formula; symmetry; functional; formation enthalpy [eV/atom]; observed
tetragonal MgZn2S3; I-4m2; DFT (PBEsol); -1.00; -
Ba2Tl3Ga; Cm; r2SCAN meta-GGA; -0.50; -
Ag2CuRu; P3m1; PET-OMat-S (machine-learned potential); 0.27; -
NiO2; Pnma; r2SCAN meta-GGA; -0.85; -
trigonal iron thioaluminate (FeAl2S4); P-3m1; r2SCAN+rVV10; -1.01; -
Li7F; P4/nmm; r2SCAN+rVV10; -0.75; -
Na2ZrHg3; P4/mmm; r2SCAN meta-GGA; -0.19; -
tetragonal cesium octafluororhenate(VII) (CsReF8); P4/nmm; r2SCAN meta-GGA; -2.49; -
orthorhombic SrHo2O4; Pnma; HSE06 hybrid DFT; -3.47; -
hexagonal Y3Sc3RuTe2; P-62m; r2SCAN meta-GGA; -0.88; -
rhombohedral ferric hydroxide (Fe(OH)3); R3c; r2SCAN+rVV10; -1.27; Fe(OH)3 (phase not stated): formation enthalpy = -823 kJ/mol (298 K, precipitate)
triclinic MnH3AsO6; P1; r2SCAN+rVV10; -1.40; -